DFT results

Compound  Symmetry  Theory  Remark  Result
ZnAl₂Te₂Se₂  C2, monoclinic  r²SCAN+rVV10  -  maximum phonon wavenumber 380 cm^-1; highest long-wavelength LO phonon frequency ωLO 375 cm^-1; mean phonon frequency 177 cm^-1; equivalent Debye temperature for the first phonon frequency moment 340 K; widest gap in the phonon density of states 94 cm^-1; ZPVE 33.0 meV/atom
Cu₂SnS₃  Cmc2₁, orthorhombic  r2SCAN meta-GGA  may be too low, without LO-TO splitting  maximum phonon wavenumber 366 cm^-1
RbSr(BH4)3  Pna21  r2SCAN meta-GGA  -  maximum phonon wavenumber 2480 cm^-1; highest long-wavelength LO phonon frequency ωLO 2480 cm^-1
HfP₂  Pnma, orthorhombic  r2SCAN meta-GGA  may be too low, without LO-TO splitting  maximum phonon wavenumber 408 cm^-1
Rb₂Ni(SO₄)₂·6H₂O  P2₁/c, monoclinic  r²SCAN+U  -  maximum phonon wavenumber 3514 cm^-1; highest long-wavelength LO phonon frequency ωLO 3514 cm^-1; mean phonon frequency 925 cm^-1; equivalent Debye temperature for the first phonon frequency moment 1774 K; widest gap in the phonon density of states 1627 cm^-1; ZPVE 172.0 meV/atom
Ir₂O₂F₃  C2/c, monoclinic  r2SCAN meta-GGA  may be too low, without LO-TO splitting  maximum phonon wavenumber 785 cm^-1
Mo₂TeSeS₂  P3m1, trigonal  r²SCAN+rVV10  may be too low, without LO-TO splitting  maximum phonon wavenumber 452 cm^-1
PON  I2₁2₁2₁, orthorhombic  r2SCAN meta-GGA  -  maximum phonon wavenumber 1466 cm^-1; highest long-wavelength LO phonon frequency ωLO 1466 cm^-1; mean phonon frequency 620 cm^-1; equivalent Debye temperature for the first phonon frequency moment 1189 K; widest gap in the phonon density of states 127 cm^-1; ZPVE 115.3 meV/atom
double perovskite Ca₂MnWO₆  -  r²SCAN+U  -  maximum phonon wavenumber 801 cm^-1; mean phonon frequency 334 cm^-1; equivalent Debye temperature for the first phonon frequency moment 640 K; widest gap in the phonon density of states 79 cm^-1; ZPVE 62.1 meV/atom; cv at 298 K 0.474 kJ/(kg K)
AlVO₄  Cmcm, orthorhombic  r2SCAN meta-GGA  -  maximum phonon wavenumber 1060 cm^-1; highest long-wavelength LO phonon frequency ωLO 1060 cm^-1; mean phonon frequency 461 cm^-1; equivalent Debye temperature for the first phonon frequency moment 885 K; widest gap in the phonon density of states 47 cm^-1; ZPVE 85.8 meV/atom
BaPb₅S₆  C2/m, monoclinic  r²SCAN+rVV10  -  maximum phonon wavenumber 255 cm^-1; highest long-wavelength LO phonon frequency ωLO 251 cm^-1; mean phonon frequency 115 cm^-1; equivalent Debye temperature for the first phonon frequency moment 221 K; widest gap in the phonon density of states 0 cm^-1; ZPVE 21.5 meV/atom
Bi₃GaS₆  Cmc2₁, orthorhombic  r²SCAN+rVV10  -  maximum phonon wavenumber 373 cm^-1; highest long-wavelength LO phonon frequency ωLO 373 cm^-1; mean phonon frequency 167 cm^-1; equivalent Debye temperature for the first phonon frequency moment 321 K; widest gap in the phonon density of states 15 cm^-1; ZPVE 31.1 meV/atom
La3NiInS7  P63  r2SCAN meta-GGA  -  maximum phonon wavenumber 365 cm^-1; highest long-wavelength LO phonon frequency ωLO 365 cm^-1; mean phonon frequency 178 cm^-1; equivalent Debye temperature for the first phonon frequency moment 342 K; widest gap in the phonon density of states 26 cm^-1; ZPVE 33.2 meV/atom
PdGeS₃  C2/m, monoclinic  r²SCAN+rVV10  -  maximum phonon wavenumber 431 cm^-1; mean phonon frequency 236 cm^-1; equivalent Debye temperature for the first phonon frequency moment 453 K; widest gap in the phonon density of states 54 cm^-1; ZPVE 43.9 meV/atom; cv at 298 K 0.398 kJ/(kg K)
Ba2CoPdO6  C2/m  r²SCAN+U  has imaginary modes; may be too low, without LO-TO splitting  maximum phonon wavenumber 666 cm^-1
orthorhombic PbZrO₃  -  r2SCAN meta-GGA  -  maximum phonon wavenumber 777 cm^-1; mean phonon frequency 273 cm^-1; equivalent Debye temperature for the first phonon frequency moment 525 K; widest gap in the phonon density of states 69 cm^-1; ZPVE 50.9 meV/atom; cv at 298 K 0.302 kJ/(kg K)